SrCu2Si2 (I4/mmm, tetragonal), element: Cu by DFT-r2SCAN → average screening contribution to the Cu 2p3/2 shift -0.06 eV